Calculated properties

* CsPt₂Te₃ (R3̄m, rhombohedral): r²SCAN+rVV10 unit cell volume (hexagonal axes) 1169 Å³, number of formula units Z 6
* Nb3W2Mo (P4mm): r²SCAN conventional cell volume (6 atoms) 100.7 Å³
* Sb (P6/mmm, hexagonal): RPBE+D3 unit cell volume 28.58 Å³, number of atoms in the cell 1
* BiRhS (P2₁3, cubic): r²SCAN unit cell volume (Z = 4) 236.4 Å³
* Ni₄ZnB₄ (Pmmn, orthorhombic): r²SCAN unit cell volume 154.3 Å³, number of formula units Z 2
* SrMgAu₂ (P4/mmm, tetragonal): HSE06 unit cell volume (Z = 1) 92.00 Å³
* TaVO₅ (P2₁/m, monoclinic): PET-OMat-S (machine-learned potential) conventional cell volume (14 atoms) 186.6 Å³
* ordered W₀.₅Mo₀.₅Re (Fm3̄m, cubic): LDA unit cell volume 237.3 Å³, number of atoms in the cell 16, volume per atom 14.83 Å³
* MgTiPt2 (I4/mmm): r²SCAN volume of the unit cell 123.0 Å³, number of formula units Z 2
* Sc₃CoC₄ (Immm, orthorhombic): r²SCAN unit-cell volume 176.8 Å³, number of formula units Z 2, volume per atom 11.05 Å³
* ordered Sr₀.₅Ca₀.₅FeBi₂ (P4mm, tetragonal): PBE (remark: not the ground state) unit-cell volume 220.8 Å³, number of atoms in the cell 8, volume per atom 27.60 Å³
* CaYAu2Li2 (Cm): PET-MAD-S 1.6 (machine-learned potential) unit-cell volume (Z = 2) 254.2 Å³
* Ba2ZrTaO6 (P4/mmm): PBEsol volume of the unit cell 140.7 Å³, number of atoms in the cell 10
* CrIr₃ (Pm3̄m, cubic): AM05 volume of the unit cell 53.55 Å³, number of formula units Z 1
* RbFe2Te3 (Cmcm): r²SCAN+rVV10 cell volume 752.9 Å³, number of atoms in the cell 24
* ordered RbBaAs₀.₅Sb₀.₅ (P4mm, tetragonal): HSE06 conventional cell volume 287.6 Å³, number of atoms in the cell 6